Calculated properties

HfRu4Al3 [Pmmm]
functional: r2SCAN
Ru–Al nearest-neighbor distance: 2.57 angstrom
Hf–Ru nearest-neighbor distance: 2.65 angstrom

Sc2Ag2Ga3 [Cmcm]
functional: r2SCAN
Ga–Ga nearest-neighbor distance: 2.37 angstrom
Ag–Ga nearest-neighbor distance: 2.54 angstrom
Sc–Ga nearest-neighbor distance: 2.90 angstrom

Sc3Hf3TiN8 [R-3m]
functional: r2SCAN
Ti–N nearest-neighbor distance: 2.09 angstrom
Hf–N nearest-neighbor distance: 2.21 angstrom
Sc–N nearest-neighbor distance: 2.24 angstrom

NbRh5Ga4 [P4/mmm]
functional: r2SCAN
Rh–Ga nearest-neighbor distance: 2.56 angstrom
Nb–Rh nearest-neighbor distance: 2.83 angstrom

Nb5As3 [Pnma]
functional: r2SCAN
Nb–As nearest-neighbor distance: 2.54 angstrom

CsNiInCl6 [P312]
functional: r2SCAN+U+rVV10
Ni–Cl nearest-neighbor distance: 2.42 angstrom
In–Cl nearest-neighbor distance: 2.52 angstrom
Cs–Cl nearest-neighbor distance: 3.42 angstrom

Na2CrZr2S6 [C2/m]
functional: r2SCAN
Cr–S nearest-neighbor distance: 2.45 angstrom
Zr–S nearest-neighbor distance: 2.58 angstrom
Na–S nearest-neighbor distance: 2.83 angstrom

Mg8IrBi2 [C2/m]
functional: r2SCAN
Mg–Ir nearest-neighbor distance: 2.62 angstrom
Mg–Mg nearest-neighbor distance: 2.88 angstrom
Mg–Bi nearest-neighbor distance: 3.02 angstrom